First-principles data

ZrNbNi2Ge4 (P4mm, #99) | r2SCAN meta-GGA | Zr atomic magnetic moment μ(Zr) 0.13 Bohr magnetons | Nb atomic magnetic moment μ(Nb) 0.09 Bohr magnetons | Ni atomic magnetic moment μ(Ni) 0.51 Bohr magnetons
Ni3VTe2Se2 (Cmm2, #35) | r2SCAN meta-GGA | V atomic magnetic moment μ(V) 0.49 Bohr magnetons | Te atomic magnetic moment μ(Te) 0.04 Bohr magnetons | Se atomic magnetic moment μ(Se) 0.04 Bohr magnetons